Simulation summary

trigonal BaZn2As2 [P-3m1] by r2SCAN → heat capacity per unit mass at constant volume and 298 K 0.288 kJ/(kg K)
SrMg7Al5 [Imm2] by r2SCAN → modulus of elasticity in shear 31.7 GPa, elastic modulus 78.7 GPa, Poisson ratio (ν) 0.24, density ρ 2.35 g/cc, bulk modulus B 50.3 GPa, universal anisotropy factor AU 0.09
KOH [P21/c], electrons by r2SCAN+SOC → thermopower at 300 K for a doping level of 1e+18 cm⁻³ -395 μV/K, thermopower at 300 K for a doping level of 1e+19 cm⁻³ -205 μV/K, thermopower at 300 K for a doping level of 1e+20 cm⁻³ -64 μV/K
hexagonal Mg15In [P-6m2] by r2SCAN → In 5s orbital occupancy per atom 1.7, band center ε_5s − EF of occupied In states -5.72 eV, In 5p orbital occupancy per atom 3.7, band center ε_5p − EF of occupied In states -2.77 eV
delta-GaSe [P63mc], two-dimensional (2D) nanosheet, layer count 3 by r2SCAN+D3(BJ) → energy of cleavage 0.26 J/m²
orthorhombic Cr6Si5 [Ibam] by r2SCAN → volume per atom 12.3 Å3/atom
Sm4GaSbS9 [Aea2] by SCAN → enthalpy of formation -1.78 eV per atom
rhombohedral BaPd12B6 [R-3m] by r2SCAN → ratio of absorption cross-section to particle volume for a small sphere suspended in water at wavelengths of 400 to 700 nm 18 μm²/μm³, ratio of absorption cross-section to particle volume for a small sphere suspended in water at wavelengths of 700 to 1350 nm 5.7 μm²/μm³
orthorhombic TaW3Se8 [Imm2], ε_[100] = +1%, uniaxial by rev-vdW-DF2 → volume per atom 21.0 Å3/atom
amorphous Al72Ta28 oxide by r2SCAN+rVV10 (remark: a learned potential made the glass) → density ρ 4.90 g/cc
CdSnSiO5 [C2/c] by r2SCAN → min. optical phonon freq. at Γ (imag. as negative) 12.95 1/cm
tetragonal Mg6IrZn [I4/mmm] by r2SCAN → mean Bader atomic volume of magnesium 12.9 Å³, mean Bader atomic volume of iridium 46.7 Å³, mean Bader atomic volume of zinc 25.9 Å³
rhombohedral La8P3Se5 [R-3m] by r2SCAN+rVV10 → colour parameter L* 47, CIELAB red-green coordinate a* -10, yellowness (b*) -16, metric chroma C*ab 19
Hf2Pd9Te [P4/mmm] by r2SCAN → ratio of absorption cross-section to particle volume for a small sphere suspended in water at wavelengths of 400 to 700 nm 9.4 μm²/μm³, ratio of absorption cross-section to particle volume for a small sphere suspended in water at wavelengths of 700 to 1350 nm 3.9 μm²/μm³
tetragonal Ba2AgMg4Al3 [P-4m2] by BEEF-vdW → density of electronic states g(E) within roughly 0.2 eV on either side of the Fermi level 0.607 states/eV per atom
orthorhombic ZrO2 [Pca21] by Boltzmann equation in r2SCAN → off-diagonal share of the lattice thermal conductivity at 300 K from r2SCAN Boltzmann transport 5.63 %, ratio of maximum to minimum directional lattice thermal conductivity at 300 K from the Boltzmann transport equation with the r2SCAN functional 1.25, lowest directional κL at 300 K (r2SCAN, phonon BTE) 7.78 W/m-K, r2SCAN Boltzmann-equation mean phonon linewidth relative to frequency at 300 K 1.87 %, average κL (r2SCAN, 300 K) 8.6 W/m-K [experiment: ZrO2 (phase not stated): thermal conductivity = 2 W/(m K) (273 to 1473 K)]
orthorhombic KAg2NbSe4 [Ama2] by r2SCAN+rVV10 → average electron effective mass 1.60 m₀
Sr2In2O5(100) covered by Al(100) by r2SCAN+rVV10 → shortest distance across the interface 1.70 Å, interface dipole 0.644 eV
L12 Fe3Ga by r2SCAN → maximum on-site magnetic moment 2.60 μ_B, saturation magnetisation μ_0M_s 1.75 T, unsigned degree of spin polarisation at EF 48 %, energetic preference for ferromagnetism over the lowest-lying alternative ordering 155 meV per magnetic atom [experiment: Fe3Ga (Fm-3m): ordered moment = 1.5 μB (for Fe, 298 K, site A)]
monoclinic Ag2Au5Zn3 [C2/c] by r2SCAN → N_4d(EF) of Ag in states/(eV·Ag atom) 0.037, N_5d(EF) of Au in states/(eV·Au atom) 0.063, N_3d(EF) of Zn in states/(eV·Zn atom) 0.005
tetragonal LuY3Ag2 [P4/mmm] by HSE06 (remark: doubtful: it includes the strain energy of another functional's geometry) → enthalpy of formation -0.20 eV per atom
orthorhombic LaYCu2Al6 [Amm2] by r2SCAN → min. optical phonon freq. at Γ (imag. as negative) 101.7 1/cm
Ti2C [Pnma] by r2SCAN → K0 167 GPa
monoclinic Ba3Pd4P4 [C2/m] by r2SCAN → ε2^inter(0.5 eV) 34, ε2^inter(0.75 eV) 25, ε2^inter(1 eV) 17, ε2^inter(1.25 eV) 15, ε2^inter(1.5 eV) 9.6, ε2^inter(2 eV) 7.2